First-principles data

r2SCAN+U predicts that tetragonal LiNi$_{3}$O$_{4}$ [I4$_{1}$, no. 80] has a B$_{0}$ of 170 GPa.
r2SCAN, with independent particles predicts that hexagonal ThCuSi [P6$_{3}$/mmc, no. 194] has an imaginary part of the film's refractive index at 193 nm of 2.50, a film refractive index at 193 nm of 2.00 and a thickness giving an optical density (OD) of 3 at a wavelength of 193 nm of 42 nm.
DFT-r2SCAN predicts that tetragonal Sr$_{3}$YSn$_{12}$ [P4/mmm, no. 123] has a ρ × λ (worst axis) of 18.6 ×10⁻¹⁶ Ω m².
DFT-r2SCAN gives Ta4Mn5CoAl2 [Amm2] a magnetization M of 0.26 μB/atom.
DFT-r2SCAN gives Cu3TaTeS3 [R3m] (at 600 K) a phonon frequency below which 50% of the heat is carried for a grain size of 100 nm of 44 cm^-1 and a phonon frequency below which 90% of the heat is carried for a grain size of 100 nm of 64 cm^-1.
DFT-r2SCAN gives tetragonal La$_{2}$NiGa$_{7}$ [I4$_{1}$md, no. 109] a ρ × λ (worst axis) of 28.3 ×10⁻¹⁶ Ω m².
r2SCAN+rVV10 predicts that Sc4GeBr6 [Pbam] has a V$_{zz}$ at the Ge nucleus of -1.88 ×10²¹ V/m², a (V$_{xx}$ − V$_{yy}$)/V$_{zz}$ at the Ge site of 0.40, a Ge NQCC (absolute value) of 8.90 MHz and a highest Ge NQR frequency of 1.46 MHz.
DFT-r2SCAN gives stannite-type Cu$_{2}$HgSiTe$_{4}$ (remark: without LO-TO splitting) a highest optical phonon frequency at Γ of 350 cm^-1.
DFT-r2SCAN gives Lu2TeH4 [R-3m] a heat of formation of -0.88 eV atom⁻¹.
HSE06+D3 predicts that rhombohedral Sn$_{11}$WS$_{24}$ [R$\bar{3}$, no. 148] has a calculated density of 4.82 g/cm3.
r2SCAN+rVV10 gives monoclinic InRhBr$_{6}$ [C2, no. 5] an energy above hull (E$_{hull}$) of 0.0 meV atom⁻¹, a cohesive energy of 2.96 eV atom⁻¹ and a calculated density of 5.09 g/cm3.
DFT-r2SCAN predicts that tetragonal WNi$_{2}$Cu [P4/mmm, no. 123] has a unit-cell edge length a of 2.654 angstrom, a lattice constant c of 6.825 angstrom, a calculated density of 12.60 g/cm3 and a nearest-neighbor distance averaged over all atoms of 2.507 angstrom.
DFT-r2SCAN gives the Mössbauer signal from 121Sb nuclei in tetragonal BaRh$_{2}$Sb$_{2}$ [P4/nmm, no. 129] a ⟨δ⟩ relative to InSb of 1.13 mm/s.
DFT-HSE06 gives hexagonal SrNiP [P$\bar{6}$m2, no. 187] a heat of formation of -0.89 eV atom⁻¹.
DFT-r2SCAN gives rhombohedral HfNb$_{3}$Co$_{8}$ [R3m, no. 160] an average QTAIM charge of Hf of 1.49 e, an average QTAIM charge of Nb of 0.88 e and an average QTAIM charge of Co of -0.52 e.
r2SCAN+rVV10 predicts that Ra2CuCl6 [P21/c] has a hole mass along the b-axis of 11 mₑ, a hole effective mass m$_{h}$* at 8° from the (001) normal of 15 mₑ and an effective mass of holes at 8° to the a-axis of 17 mₑ.
DFT-HSE06 predicts that the (11-20) surface of BaPt3 [R-3m] (4.5 Å film) has a N(E) within ~0.2 eV of E$_{F}$ of 0.404 states/eV per atom.
r2SCAN+U predicts that monoclinic Ag$_{3}$MnO$_{4}$ [C2/c, no. 15] has an effective density of states for holes at room temperature of 8.1e+19 cm^-3, a splitting between the top valence band and the next same-spin band of 0.24 eV and a splitting between the highest spin-up and highest spin-down valence states of 0.32 eV.
DFT-r2SCAN predicts that tetragonal MnRuSn$_{4}$ [I422, no. 97] has a B$_{0}$ of 97 GPa.
DFT-r2SCAN gives orthorhombic Sr$_{2}$UN$_{3}$ [Fddd, no. 70] a Bader volume averaged over Sr sites of 17.5 Å^3, a Bader volume averaged over U sites of 17.0 Å^3 and a Bader volume averaged over N sites of 16.5 Å^3.
DFT (LDA) predicts that orthorhombic Zn$_{2}$HgTe$_{3}$ [I2$_{1}$2$_{1}$2$_{1}$, no. 24] has a heat of formation of -0.21 eV atom⁻¹.
DFT-HSE06 predicts that interstitial Al in BaAl4O7 [Pmn21] (remark: further charges may be stable) has a trap level E$_{t}$ − E$_{v}$ (3+/2+) of 2.78 eV, a trap depth E$_{c}$ − E$_{t}$ (3+/2+) of 3.28 eV, a trap level E$_{t}$ − E$_{v}$ (2+/1+) of 4.18 eV, a trap depth E$_{c}$ − E$_{t}$ (2+/1+) of 1.88 eV, a trap level E$_{t}$ − E$_{v}$ (1+/0) of 6.01 eV and a trap depth E$_{c}$ − E$_{t}$ (1+/0) of 0.05 eV.
PET-OMat-S (machine-learned potential) predicts that tetragonal Fe$_{2}$HfF$_{8}$ [I$\bar{4}$2m, no. 121] has a B$_{0}$ of 106 GPa.
DFT-r2SCAN gives orthorhombic RuO$_{2}$F [Pnna, no. 52] an average on-site force constant of Ru of 564 N/m, an average on-site force constant of O of 229 N/m and an average on-site force constant of F of 124 N/m.
r2SCAN + spin-orbit coupling gives mobile electrons in orthorhombic LuAsSe [Pnma, no. 62] (remark: The undoped crystal's own electrons and holes change the coefficient by 10 μV/K or more up to 10¹⁹ per cm³ at 300 K, up to 10²⁰ at 600 K and up to 10²⁰ at 900 K, and the second set's often at heavier doping and lower temperature too. Those values hang on the gap, and on giving electrons and holes the same relaxation time. r2SCAN usually makes a gap too narrow) a thermopower at 600 K for a doping level of 1e+18 cm⁻³ of -82 μV K⁻¹, a thermopower at 600 K for a doping level of 1e+19 cm⁻³ of -109 μV K⁻¹, a thermopower at 600 K for a doping level of 1e+20 cm⁻³ of -164 μV K⁻¹ and a thermopower at 600 K for a doping level of 1e+21 cm⁻³ of -53 μV K⁻¹.
DFT-r2SCAN gives NaAlSiO4 [Pca21] a B/G of 1.57, a compressional wave velocity of 6.62 km/s, a transverse elastic wave velocity v$_{t}$ of 3.88 km/s, an average acoustic velocity of 4.31 km/s, a Θ$_{D}$ of 542 K and a κ$_{ph}$,min of 1.4 W/m-K.
rVV10 predicts that a substitutional I impurity at the Te site in triclinic Sn$_{3}$S$_{3}$Se$_{2}$Te [P1, no. 1] (1 of 4 replaced) has an energy of substitution of -1.06 eV.
DFT-r2SCAN predicts that tetragonal TaNb$_{4}$Ga$_{3}$ [I4/mcm, no. 140] has a CIELAB lightness of 78, an a* (CIELAB colour) of -1, a colour coordinate b* of -1 and a C* (CIELAB color) of 1.
DFT-r2SCAN gives orthorhombic Mn$_{2}$CoGe [Imm2, no. 44] a 11 component of the elastic stiffness tensor in Voigt notation of 127 GPa, a 12 component of the elastic stiffness tensor in Voigt notation of 116 GPa, a 13 component of the elastic stiffness tensor in Voigt notation of 106 GPa, a 22 component of the elastic stiffness tensor in Voigt notation of 189 GPa, a 23 component of the elastic stiffness tensor in Voigt notation of 42.4 GPa and a 33 component of the elastic stiffness tensor in Voigt notation of 187 GPa.
DFT-r2SCAN predicts that orthorhombic YTaN$_{2}$ [Pnma, no. 62] has a per-atom electron population of the occupied Y(4d) states of 1.7, an occupied Y 4d band center relative to the Fermi level of -3.90 eV, a per-atom electron population of the occupied Ta(5d) states of 3.2, an occupied Ta 5d band center relative to the Fermi level of -3.93 eV, a per-atom electron population of the occupied N(2p) states of 4.1 and an occupied N 2p band center relative to the Fermi level of -4.80 eV.
DFT-HSE06 predicts that a random alloy of LaLu0.375Sc0.625O3 [Pnma] has a computed band gap including spin-orbit coupling of 5.67 eV, a computed bowing parameter b of the energy gap of 0.56 eV and a bowing parameter with spin-orbit coupling of 1.20 eV.
DFT-r2SCAN gives orthorhombic Ho$_{3}$Ir$_{2}$Ge$_{3}$ [Cmcm, no. 63] a Fermi-level DOS projected onto Ho 5d orbitals (per eV per Ho atom) of 0.36, a Fermi-level DOS projected onto Ir 5d orbitals (per eV per Ir atom) of 0.40, a Fermi-level DOS projected onto Ge 4s orbitals (per eV per Ge atom) of 0.015 and a Fermi-level DOS projected onto Ge 4p orbitals (per eV per Ge atom) of 0.26.